Simulation summary

Task: estimate the r2SCAN+U result for In3NiO6 (P21/c, #14).
Answer: volume of the unit cell 228.6 Å³ and number of formula units Z 2

Task: estimate the r2SCAN meta-GGA result for Cd3ZnTe4 (P-43m, #215).
Answer: volume of the conventional unit cell 266.0 Å³ and number of formula units Z 1

Q: What does r2SCAN meta-GGA give for LaAgRb2Cl6 (Fm-3m, #225)?
A: The volume of the conventional unit cell is 1295 Å³, the number of atoms in the cell is 40 and the volume per atom is 32.39 Å³.

Q: What does r2SCAN meta-GGA give for Ta3MgH8 (Pm-3m, #221)?
A: The volume of the conventional unit cell (Z = 1) is 93.12 Å³.

Task: estimate the r2SCAN meta-GGA result for Be2Fe3Ge (P6/mmm, #191).
Answer: volume of the conventional unit cell (6 atoms) 76.32 Å³ and volume per atom 12.72 Å³

Q: What does DFT (PBEsol) give for Cu2Ag3 (P-3m1, #164) (remark: doubtful)?
A: The unit cell volume (Z = 1) is 80.05 Å³ and the volume per atom is 16.01 Å³.

Task: estimate the r2SCAN+U+rVV10 result for NH4Cu4P4O12F4Cl (P4/nmm, #129).
Answer: unit cell volume 705.0 Å³ and number of formula units Z 2

Task: estimate the r2SCAN meta-GGA result for PdMn2Hf3 (P4/mmm, #123).
Answer: unit-cell volume (Z = 1) 98.05 Å³ and volume per atom 16.34 Å³

Task: estimate the r2SCAN meta-GGA result for LuMg2 (P4/nmm).
Answer: volume of the unit cell (6 atoms) 148.4 Å³

Task: estimate the DFT (PBE) result for α-NaFeO2-type BiKS2.
Answer: volume of the unit cell (hexagonal axes) 334.6 Å³ and number of formula units Z 3

Task: estimate the HSE06 hybrid DFT result for Be2AsN3 (Imm2).
Answer: unit cell volume 102.0 Å³ and number of formula units Z 2

Q: What does r2SCAN meta-GGA give for Ta3MnRu2 (P4/mmm)?
A: The cell volume (Z = 1) is 91.22 Å³ and the volume per atom is 15.20 Å³.